First-principles data

[PBEsol+DMFT] D03 Fe3Ge, -1% biaxial strain in the (110) plane: max. long-lived d moment (PM state) = 2.332 Bohr magnetons, largest equal-time local magnetic moment of any d shell = 2.594 Bohr magnetons
[PBEsol+DMFT] Mo2Ru3Co3 (space group Amm2, #38): max. long-lived d moment (PM state) = 0.242 Bohr magnetons, largest equal-time local magnetic moment of any d shell = 1.773 Bohr magnetons, m*/m_band = 1.368
[PBEsol+DMFT] cubic tetranickel nitride: max. long-lived d moment (PM state) = 0.792 Bohr magnetons, largest equal-time local magnetic moment of any d shell = 1.070 Bohr magnetons
[PBEsol+DMFT] Nb2Co4Pt3 (space group P-3m1): max. long-lived d moment (PM state) = 1.005 Bohr magnetons, largest equal-time local magnetic moment of any d shell = 1.738 Bohr magnetons, m*/m_band = 2.140
[PBEsol+DMFT] ilmenite lithium niobate: max. long-lived d moment (PM state) = 0.000 Bohr magnetons, largest equal-time local magnetic moment of any d shell = 1.366 Bohr magnetons
[PBEsol+DMFT] WMn2Pt (space group P4/mmm, #123): max. long-lived d moment (PM state) = 1.014 Bohr magnetons, largest equal-time local magnetic moment of any d shell = 2.217 Bohr magnetons, m*/m_band = 2.268
[PBEsol+DMFT] Mn2Ir5Rh5 (space group Pmmm, #47), +3% shear strain between [010] and [100]: max. long-lived d moment (PM state) = 2.744 Bohr magnetons, largest equal-time local magnetic moment of any d shell = 3.168 Bohr magnetons
[PBEsol+DMFT] MnPt2Cu6 (space group C2/m), (100) surface, 10.5 Å film (remark: not the ground state): max. long-lived d moment (PM state) = 3.715 Bohr magnetons, largest equal-time local magnetic moment of any d shell = 3.836 Bohr magnetons